When orthorhombic Sr4FeIrO8 (space group Cmmm) is calculated with r2SCAN, the ⟨μ_spin(Fe)⟩ including induced moments is 6.96 Bohr magnetons.
When tetragonal TiNi3Al2 (space group P4/mmm) is calculated with r2SCAN, the ⟨μ_spin(Ti)⟩ including induced moments is 0.90 Bohr magnetons.
We ran r2SCAN on ScMgRu4Ga2 (space group P4/mmm) and found that its ⟨μ_spin(Ru)⟩ including induced moments is 0.48 Bohr magnetons.
When monoclinic RbFeSeS (space group C2/m) is calculated with r2SCAN, the ⟨μ_spin(Fe)⟩ including induced moments is 4.07 Bohr magnetons.